Computed values

Ni7Ag [Fmm2, no. 42]
functional: PBEsol+DMFT
electronic specific-heat coefficient γ: 218.24 mJ/(mol K²)

SrVSb2 [R-3m, no. 166]
functional: PBEsol+DMFT
electronic specific-heat coefficient γ: 61.04 mJ/(mol K²)